Calculated properties

IrGe contact to GaAs(110) by r2SCAN with HSE06 band edges (remark: this method failed a lab check: a barrier's change between two contacts on one III–V crystal; this method failed a lab check: a barrier's change between two nitrides or other such compounds on Si or Ge) -> n-type SBH 0.72 eV, p-type SBH 0.51 eV
Zr3Si2 contact to Si(111), with interfacial In by r2SCAN with HSE06 band edges (remark: this method failed its lab check) -> n-type SBH 0.71 eV, p-type SBH 0.41 eV
interfacial O interstitial in C54-TiSi2(311) on Si(111), 1.3×10¹⁴ atoms/cm² by HSE06 (remark: an idealized interface; the same calculation in r2SCAN failed its lab check) -> electron SBH 0.33 eV, p-type SBH 0.82 eV
ZrSi(010) on rhombohedral Ga2O3(10-11) by r2SCAN+rVV10 with HSE06 band edges (remark: this method failed a lab check: a barrier's change between two metals on one substrate) -> n-type SBH 0.35 eV, p-type SBH 4.28 eV
TiN(100) on CuGaO2(01-12) by r2SCAN+rVV10 with HSE06 band edges (remark: this method failed a lab check: a barrier's change between two metals on one substrate) -> n-type SBH 0.293 eV, p-type SBH 2.15 eV
VNi2Ga on InAlAs2(001) by r2SCAN with HSE06 band edges (remark: this method failed its lab check) -> n-type SBH 0.16 eV, p-type SBH 1.20 eV
NiSi2 contact to Si(111), with interfacial P by r2SCAN with HSE06 band edges (remark: this method failed its lab check) -> n-type SBH 0.15 eV, p-type SBH 0.97 eV
Fm-3m Ir2P(110) on F-43m BP(110) by r2SCAN+rVV10 with HSE06 band edges (remark: this method failed a lab check: a barrier's change between two metals on one substrate) -> n-type SBH 0.96 eV, p-type SBH 0.99 eV
Ru2Si on Ge(110) by r2SCAN with HSE06 band edges -> n-type SBH 0.453 eV, p-type SBH 0.200 eV
Sm contact to Ga2AsSb(001) by r2SCAN with HSE06 band edges (remark: this method failed a lab check: a barrier's change between two contacts on one III–V crystal; this method failed a lab check: a barrier's change between two nitrides or other such compounds on Si or Ge; 4f levels left out) -> n-type SBH -0.29 eV, p-type SBH 0.70 eV
TiN(001) on CeO2(110) (fluorite structure) by r2SCAN+rVV10 with HSE06 band edges -> n-type SBH 0.66 eV
Mo2N(001) on hexagonal BN(0001) by r2SCAN+rVV10 with HSE06 band edges (remark: this method failed a lab check: a barrier's change between two metals on one substrate) -> n-type SBH 1.63 eV, p-type SBH 3.89 eV
Cr3Si contact to 4H-SiC(0001) by r2SCAN with HSE06 band edges (remark: this method failed its lab check) -> n-type SBH 1.82 eV, p-type SBH 1.31 eV
Ni(001) on Al2O3(100) (β-gallia structure) by r2SCAN+rVV10 with HSE06 band edges -> n-type SBH 2.44 eV [observed: Ni on Al2O3 (amorphous): Schottky barrier for electrons = 2.9 eV (film, ALD oxide, Ni/Al2O3/Ni diodes, Fowler-Nordheim tunnelling)]
ScRe2 contact to AlN(10-10) by r2SCAN with HSE06 band edges (remark: this method failed its lab check) -> n-type SBH 2.66 eV, p-type SBH 2.95 eV
monolayer GeSe on WSi2(110) by r2SCAN+rVV10 with HSE06 band edges (remark: this method failed a lab check: a barrier's change between two contacts, against spectra) -> n-type SBH 0.725 eV, p-type SBH 1.14 eV
Cu(111)/monolayer α-In2Se3 (octahedral In down) contact by r2SCAN+rVV10 with HSE06 band edges (remark: this method failed a lab check: a barrier's change between two contacts, against spectra) -> n-type SBH -0.468 eV, p-type SBH 2.006 eV
Hf5Si3 contact to Ge(110) by r2SCAN with HSE06 band edges -> n-type SBH 0.47 eV, p-type SBH 0.18 eV
Mo2C on c-BN(001) by r2SCAN with HSE06 band edges (remark: this method failed its lab check) -> n-type SBH 3.03 eV, p-type SBH 2.76 eV
Pnnm Zr2Se(110) on F-43m BeTe(110) by r2SCAN+rVV10 with HSE06 band edges (remark: this method failed a lab check: a barrier's change between two metals on one substrate) -> n-type SBH 1.10 eV, p-type SBH 1.28 eV
HoTl(110) on Gd2O3(110) by r2SCAN+rVV10 with HSE06 band edges (remark: this method failed a lab check: a barrier's change between two metals on one substrate; 4f levels left out) -> n-type SBH 0.71 eV, p-type SBH 4.68 eV
Mo2GaC(0001) on K2S(111) by r2SCAN+rVV10 with HSE06 band edges (remark: this method failed a lab check: a barrier's change between two metals on one substrate) -> n-type SBH 0.247 eV, p-type SBH 3.11 eV
In(110) on monoclinic HfO2(10-1), fit 3 by r2SCAN+rVV10 with HSE06 band edges (remark: this method failed a lab check: a barrier's change between two metals on one substrate) -> n-type SBH 1.88 eV, p-type SBH 3.79 eV
GdB6 contact to O-terminated diamond(111) by r2SCAN with HSE06 band edges (remark: this method failed its lab check; 4f levels left out) -> n-type SBH 2.70 eV, p-type SBH 2.60 eV